Calculated properties

crystal & symmetry & case & method & remark & E$_f$ [eV] \\
\hline
In3AsSb2 & P3m1 & neutral Sb vacancy (site 1 of 4), 36-atom cell, from the pure elements & PBEsol & doubtful & 2.04 \\
MoAl$_2$ & Cmcm, No. 63 & neutral $\mathrm{O_{i}}$, supercell size: 36 atoms, chemical potential limit: Al-rich & PBEsol & - & -1.07 \\